Computed values

compound & symmetry & case & functional & result & experimental value \\
\hline
orthorhombic Zn5Mg7La & Imm2, no. 44 & - & r2SCAN & E above hull 1 meV/atom; cohesive energy 1.97 eV atom⁻¹; N(EF) 0.27 per eV per atom; γ_band 8.5 mJ/(mol K²); mass density 4.16 g cm⁻³ & - \\
rhombohedral Ti2P3O12 & R-3c, no. 167 & - & r2SCAN & S_vib(50 K) 20 J/(mol K); S_vib(100 K) 71 J/(mol K); S_vib(200 K) 185 J/(mol K); S_vib(298 K) 287 J/(mol K); S_vib(600 K) 517 J/(mol K); S_vib(1000 K) 716 J/(mol K) & - \\
A15 GaNb3 & Pm-3n, no. 223 & - & r2SCAN & E above hull 45 meV/atom; cohesive energy 5.77 eV atom⁻¹; N(EF) 1.55 per eV per atom; γ_band 14.56 mJ/(mol K²); mass density 8.41 g cm⁻³ & Sommerfeld coefficient = 46 mJ/(mol K²) (A15) \\
cubic MnTi6Ge & F4_132, no. 210 & - & r2SCAN, harmonic, at constant volume & molar heat capacity at constant volume at 298 K (harmonic, r²SCAN) 187.2 J/(mol K) & - \\
cubic AlCr4Mo & F-43m, no. 216 & +1.5% strain applied along the [110] axis & PBEsol+DMFT & electronic heat capacity coefficient 10.962 mJ/(mol K²) & - \\
orthorhombic ScYGdSbO7 & Imma, no. 74 & - & r2SCAN & S_vib(50 K) 14 J/(mol K); S_vib(100 K) 54 J/(mol K); S_vib(200 K) 142 J/(mol K); S_vib(298 K) 219 J/(mol K); S_vib(600 K) 384 J/(mol K); S_vib(1000 K) 518 J/(mol K) & - \\
hexagonal Co6PaSi4 & P-6m2, no. 187 & - & r2SCAN & E above hull 0.0 meV/atom; cohesive energy 5.37 eV atom⁻¹; N(EF) 0.43 per eV per atom; γ_band 11.0 mJ/(mol K²); mass density 8.65 g cm⁻³; spin-orbit-corrected formation energy per atom -0.528 eV atom⁻¹ & - \\
In2Ti6N & - & (111) surface slab, approximately 10 Å thick, indexed in the ordered unit cell, with Fe on the outermost In sites & PBEsol+DMFT & electronic heat capacity coefficient 44.946 mJ/(mol K²) & - \\